compound; symmetry; method; colour CIELAB (L*); colour CIELAB (a*); colour CIELAB (b*); colour CIELAB (C*)
TiGaAl2; I4/mmm; DFT (r2SCAN); 79; -4; 1; 4